Crystal & Symmetry & Functional & Result \\
\hline
Y$_{3}$Au$_{2}$Ga & P4/mmm & DFT (r2SCAN) & cell volume V 137.9 Å³; number of atoms in the cell 6; volume per atom 22.99 Å³ \\
Li$_{2}$Ti$_{2}$CO$_{2}$ & R$\bar{3}$m & DFT (r2SCAN) & cell volume V (hexagonal axes, Z = 3) 189.0 Å³; volume per atom 9.000 Å³ \\
SrCaMo$_{2}$O$_{8}$ & I$\bar{4}$ & PET-OMat-S (machine-learned potential) & cell volume V 343.1 Å³; number of formula units Z 2; volume per atom 14.30 Å³ \\
SrAl2SnO6 & I-42m & DFT (r2SCAN) & cell volume V 206.4 Å³; number of formula units Z 2 \\
HfPtSn & F-43m & DFT-PBE & cell volume V 260.5 Å³; number of formula units Z 4 \\
Sn$_{2}$Nb$_{2}$O$_{7}$ & C2/m & r2SCANh & cell volume V 312.4 Å³; number of atoms in the cell 22 \\
Ac$_{3}$GeS$_{2}$ & Pmma & DFT (r2SCAN) & cell volume V 739.4 Å³; number of atoms in the cell 24; volume per atom 30.81 Å³ \\
LaY$_{2}$Fe$_{2}$Ni$_{7}$ & C2 & DFT-PBEsol & cell volume V 345.3 Å³; number of formula units Z 2 \\
Ruddlesden–Popper antiperovskite Li$_{7}$O$_{2}$Br$_{3}$ & - & DFT (r2SCAN) & cell volume V (24 atoms) 334.1 Å³ \\
BaAuGe & P6$_{3}$/mmc & r2SCAN+rVV10 & cell volume V 166.3 Å³; number of formula units Z 2 \\
Nd$_{4}$AsTe$_{3}$ & Cmmm & DFT-PBEsol & cell volume V 476.0 Å³; number of formula units Z 2; volume per atom 29.75 Å³ \\
Pb$_{2}$FeO$_{3}$F & P4/nmm & PBE+U & cell volume V 210.1 Å³; number of atoms in the cell 14 \\